DFT results

When Zr3TiBi2P2 [P3m1, trigonal] is calculated with SG4, the volume is 20.5 Å³/atom.

We ran r²SCAN+rVV10 with HSE06 band edges on Al_Li in chalcopyrite lithium aluminum ditelluride and found that its transition level above valence band (-1/-2) is 3.04 eV and its transition level below conduction band (-1/-2) is 0.04 eV.

When nickel(II) selenate [Cmcm, orthorhombic] (absolute temperature 600 K) is calculated with r²SCAN+U, the cubic forces at classical thermal displacements percent of harmonic is 20, the four phonon percent of heat carrying phonons scattering is 8 and the tunnelling percent of conductivity is 7.

We ran r2SCAN on AlGeSe [R-3m, rhombohedral] and found that its volume is 25.0 Å³/atom.

We ran r2SCAN on BaRh2Sn2 [P4/nmm] and found that its electrons per atom (filled shells, Sn 5p) is 2.8 and its band centre from the Fermi level (filled shells, Sn 5p) is -2.91 eV.

We ran r2SCAN on Ba2HfF8 [Pnma, orthorhombic] and found that its elastic constant (C44) is 33.3 GPa, its elastic constant (C55) is 24.5 GPa and its elastic constant (C66) is 26.0 GPa.

When scheelite-type silver(I) periodate is calculated with r2SCAN, the field gradient Vzz (Ag) is 0.111 ×10²¹ V/m², the field gradient's asymmetry (Ag) is 0.00, the field gradient Vzz (I) is 0.46 ×10²¹ V/m², the field gradient's asymmetry (I) is 0.00, the quadrupole coupling size (I) is 7.72 MHz and the highest NQR line (I) is 2.32 MHz.

We ran r2SCAN on ZrTiB metallic glass (atomic ratio Zr:Ti:B = 77:16:7) (remark: a learned potential made the glass; some cells are partly ordered; this method failed its lab check) and found that its total thermal conductivity (100 K) is 2.04 W/(m K), its total thermal conductivity (150 K) is 2.87 W/(m K), its total thermal conductivity (200 K) is 3.67 W/(m K), its total thermal conductivity (250 K) is 4.47 W/(m K), its total thermal conductivity (400 K) is 6.88 W/(m K) and its total thermal conductivity (500 K) is 8.49 W/(m K).

When positive charge carriers (holes) in SrSn2As2 [R-3m, rhombohedral] is calculated with r²SCAN + SOC (remark: The undoped crystal's own electrons and holes change the coefficient by 10 μV/K or more up to 10¹⁹ per cm³ at 300 K, up to 10²⁰ at 600 K and up to 10²⁰ at 900 K, and the second set's often at heavier doping and lower temperature too. Those values, of which some even have their sign reversed, hang on the gap, and on giving electrons and holes the same relaxation time. r2SCAN usually makes a gap too narrow. HSE06 gives these bands a gap of 0.03 eV), the Seebeck coefficient at 600 K (doping 1e+18 per cm³) is -84 μV/K, the Seebeck coefficient at 600 K (doping 1e+19 per cm³) is -39 μV/K and the Seebeck coefficient at 600 K (doping 1e+20 per cm³) is 126 μV/K.

Experimentally, RbHSO4 (monoclinic, P21/c) has a density of 2.9 g/cm³ (298 K). We ran r2SCAN on rubidium hydrogen sulphate [Pc, monoclinic] and found that its energy above hull is 0.0 meV/atom, its cohesive energy is 4.15 eV/atom and its density is 2.91 g/cm³.

We ran optB88-vdW on SrAgGa3 [I4mm] and found that its density of states within about 0.2 eV of the Fermi level is 0.347 states/eV per atom.

When Sc3RhPt2 [Cmmm, orthorhombic] is calculated with r2SCAN, the colour CIELAB (L*) is 75, the colour CIELAB (a*) is 7, the colour CIELAB (b*) is 32 and the colour CIELAB (C*) is 33.

We ran HSE06 on the Ca3Sn2O7(010) surface [Cmc21, orthorhombic] (terminated by 4 O, with 3 O beneath, from the bulk band edges) and found that its surface electron affinity is 2.74 eV.

When Mn2C [P63/mmc, hexagonal] (lattice parameters set to Mn2N values) is calculated with TM, the density of states within about 0.2 eV of the Fermi level is 0.499 states/eV per atom.

When the (123) surface of Ta5Mo6Fe [Immm] is calculated with r2SCAN, the work function is 4.61 eV.

We ran r2SCAN on Y2Ni4ZnGe3 [P-4m2, tetragonal] (remark: metallic, and in good metals electrons carry most of the heat) and found that its bulk over shear modulus is 2.66, its longitudinal sound speed is 5.20 km/s, its transverse sound speed is 2.60 km/s, its mean sound speed is 2.92 km/s, its Debye temperature is 347 K and its minimum lattice thermal conductivity is 0.92 W/(m K).

When N_O in polar orthorhombic zirconium oxide (4a site at (0.13, 0.43, 0.36)) is calculated with r²SCAN with HSE06 band edges (remark: further charges may be stable), the zero phonon line (electron capture at charge 0) is 3.29 eV, the mean phonon energy (electron capture at charge 0) is 55 meV and the emission peak if radiative (electron capture at charge 0) is 2.26 eV.

We ran r²SCAN+rVV10 on C3H5F5N2O2V2 [P21, monoclinic] and found that its energy above hull is 121 meV/atom, its cohesive energy is 4.92 eV/atom and its density is 2.55 g/cm³.

When Hf2CN4 [P-3m1] (+1% uniaxial strain along [0001]) is calculated with vdW-DF-cx, the calculated smallest direct gap is 2.780 eV.

When BeF2 (amorphous, vitreous) is measured, the density is 2 g/cm³. When BeF2 (phase not stated) is measured, the cohesive energy is 5.13 eV per atom (heats of formation). When alpha-cristobalite beryllium difluoride is calculated with r2SCAN, the energy above hull is 6 meV/atom, the cohesive energy is 5.35 eV/atom and the density is 2.23 g/cm³.

When Ca2CrRuO6 [C2/m, monoclinic] is calculated with HSE06, the calculated band gap is 1.85 eV.

We ran r²SCAN+rVV10 shifted to the HSE06 gap on AlTeS3 [P21/c] and found that its refractive index at long wavelengths is 3.99, its electronic permittivity is 15.9, its refractive index at 589 nm is 2.32, its birefringence at long wavelengths is 2.930, its birefringence at 589 nm is 1.618 and its onset of direct absorption at 1 per μm is 0.78 eV.

We ran r2SCAN on Sc2HfRh5B2 [P4/mbm] and found that its unscreened plasma energy of free electrons is 3.50 eV, its least unscreened plasma energy over polarisations is 1.40 eV, its lowest plasmon is 13.88 eV, its sunlight absorbed by an opaque piece is 46 %, its daylight through a 10 nm film is 31 % and its width of hyperbolic range is 0.00 eV.

We ran r2SCAN on KCN [R3m] and found that its mean electron effective mass is 1.00 m_e.

When V6GaC4 [Cmcm, orthorhombic] is calculated with PBEsol, the phonon-limited resistivity at 300 K along the best direction is 40.73 μΩ cm, the ratio of the highest to the lowest resistivity by direction is 1.56, the phonon-limited resistivity at 77 K by Ziman's formula is 3.49 μΩ cm, the rise of the phonon-limited resistivity with temperature at 300 K is 0.444 % per K, the Drude lifetime of the electrons at 300 K is 14.2 fs and the plasma energy in PBEsol is 2.72 eV.

When BaZn3Si [I4mm] is calculated with r2SCAN, the formation energy is -0.28 eV/atom.

When Mg2MnTe3 [Cc, monoclinic] is calculated with r2SCAN, the Neel temperature is 17 K, the mean field temperature is 104 K, the Curie Weiss temperature is -106 K, the magnon bandwidth is 11 meV and the fastest magnon speed is 6.6 km/s.

When Ni2AgCuIn2 [P3m1, trigonal] (ε_biax = -2% in the (11-20) plane) is calculated with r²SCAN+rVV10, the volume is 14.5 Å³/atom.

We ran r2SCAN on Cr2Rh3 [I4/mmm, tetragonal] and found that its states at the Fermi level per eV per atom of its element (Cr 3d) is 0.83 and its states at the Fermi level per eV per atom of its element (Rh 4d) is 0.91.

We ran HSE06 on O_i in a-TiO2 (mean across sites) (remark: this method failed its lab check; a learned potential made the glass) and found that its effective correlation energy U (charge 0) is 0.97 eV and its effective correlation energy U (charge -1) is -1.44 eV.

When Gd2S3-type scandium(III) oxide is calculated with r2SCAN, the hole mass (along a) is 1.3 m_e, the hole mass (along c) is 1.6 m_e and the hole mass (along b) is 2.2 m_e.

When F_Se in BaAgSeF [P4/nmm, tetragonal] is calculated with r²SCAN with HSE06 band edges (remark: further charges may be stable), the emission width at 300 K (electron capture at charge 0) is 0.40 eV.